DFT results

Q: What does r2SCAN meta-GGA give for double perovskite Sr$_{2}$InNbO$_{6}$ (#14) (T = 300 K)?
A: The cutoff frequency for 50% of the phonon heat transport in 100 nm grains is 76 1/cm and the cutoff frequency for 90% of the phonon heat transport in 100 nm grains is 260 1/cm.

Task: estimate the r2SCAN meta-GGA result for rhombohedral Ba$_{3}$MgPtO$_{6}$ (#167) (T = 300 K).
Answer: cutoff frequency for 50% of the phonon heat transport in 100 nm grains 72 1/cm and cutoff frequency for 90% of the phonon heat transport in 100 nm grains 177 1/cm

Task: estimate the r2SCAN meta-GGA result for triclinic Gd$_{3}$AlCrS$_{7}$ (#1) (T = 300 K).
Answer: cutoff frequency for 50% of the phonon heat transport in 100 nm grains 38 1/cm and cutoff frequency for 90% of the phonon heat transport in 100 nm grains 97 1/cm

Q: What does r2SCAN+U give for orthorhombic Sr$_{4}$CoNbO$_{8}$ (#65) (T = 300 K)?
A: The cutoff frequency for 50% of the phonon heat transport in 100 nm grains is 93 1/cm and the cutoff frequency for 90% of the phonon heat transport in 100 nm grains is 375 1/cm.

Task: estimate the r2SCAN meta-GGA result for orthorhombic CaH$_{4}$C$_{4}$O$_{6}$ (#20) (T = 300 K).
Answer: cutoff frequency for 50% of the phonon heat transport in 100 nm grains 70 1/cm

Task: estimate the r2SCAN+rVV10 result for alpha-Rb$_{2}$Te (T = 300 K).
Answer: cutoff frequency for 50% of the phonon heat transport in 100 nm grains 30 1/cm and cutoff frequency for 90% of the phonon heat transport in 100 nm grains 81 1/cm

Q: What does r2SCAN meta-GGA give for Li2O (P42/mnm) (at 300 K)?
A: The cutoff frequency for 50% of the phonon heat transport in 100 nm grains is 204 1/cm and the cutoff frequency for 90% of the phonon heat transport in 100 nm grains is 379 1/cm.